First-principles data

According to r2SCAN, Ho5S7 in No. 12 has a superconducting transition temperature for μ* = 0.10 without 4f moments of 0.00 K and a superconducting transition temperature for μ* = 0.16 without 4f moments of 0.00 K.